Computed values

C11H8FeN4O7 (space group P-1) was studied in r2SCAN+rVV10, where its magnetization M equals 0.13 μ_B/atom.

Mg2MnO3 (space group P-3m1, #164) was studied in r2SCAN+U, where its magnetization M equals 0.00 μ_B/atom.

CaMnSi (space group P4/nmm, #129) was studied in DFT (r2SCAN), where its magnetization M equals 0.00 μ_B/atom.

Sr3Ge2O7 (space group I4/mmm, #139) was studied in r2SCANh, where its magnetization M equals 0.00 μ_B/atom.

Within r2SCAN+U+rVV10, CsCdFe2Cl8 (space group P-1) is found to have a magnetization M of 0.75 μ_B/atom.

Mn3Ga2Al (space group Cmmm) (+3% shear strain between [010] and [001]) was studied in r2SCAN+rVV10, where its magnetization M equals 1.38 μ_B/atom.

Within DFT (r2SCAN), VIrPt2 (space group P4/mmm, #123) is found to have a magnetization M of 0.23 μ_B/atom.

Within r2SCAN+rVV10, Cs2PaNpSe4 (space group P2/m, #10) is found to have a magnetization M of 0.00 μ_B/atom.

Ce3NiSiS7 (space group P63, #173) was studied in DFT (r2SCAN), where its magnetization M equals 0.17 μ_B/atom.

Within r2SCAN+U, alpha-quartz-type iron phosphate is found to have a magnetization M of 0.00 μ_B/atom.

Within DFT (r2SCAN), Ti5FeCo6 (space group Immm) is found to have a magnetization M of 0.76 μ_B/atom.

Within DFT (r2SCAN), La3PdIn (space group Pm-3m) is found to have a magnetization M of 0.00 μ_B/atom.

MnFe3Ni12 (space group P4/mmm, #123) was studied in r2SCAN+rVV10, where its magnetization M equals 1.35 μ_B/atom.

Within PBEsol+SOC, CrFeCoPb (space group F-43m, #216) is found to have a magnetization M of 0.77 μ_B/atom.

Ra2VS4 (space group P21/m, #11) was studied in r2SCAN+rVV10, where its magnetization M equals 0.00 μ_B/atom.

Within DFT (r2SCAN), FeRhSb4 (space group P-1) is found to have a magnetization M of 0.00 μ_B/atom.

CaRuBO5 (space group C2/c, #15) was studied in DFT (r2SCAN), where its magnetization M equals 0.00 μ_B/atom.

ScReNi4 (space group F-43m) was studied in WC, where its magnetization M equals 0.44 μ_B/atom.

Within DFT (r2SCAN), FePd6Pt (space group P4/mmm, #123) is found to have a magnetization M of 0.72 μ_B/atom.

Zr4VSe8 (space group C2/m, #12) was studied in DFT (r2SCAN), where its magnetization M equals 0.00 μ_B/atom.

Within hybrid DFT (HSE06), CrAu3 (space group Pm-3m, #221) (spin spiral, turn angle 120°) is found to have a magnetization M of 0.00 μ_B/atom.

Within DFT (r2SCAN), Mn4Co3Ni (space group I4/mmm, #139) is found to have a magnetization M of 2.14 μ_B/atom.

Within DFT (r2SCAN), Ni20Sn2GeB6 (space group Fm-3m, #225) is found to have a magnetization M of 0.00 μ_B/atom.

Within rVV10, Fe3CoPd2 (space group P4/mmm, #123) (using the Fe3CoNi2 cell parameters) is found to have a magnetization M of 1.31 μ_B/atom.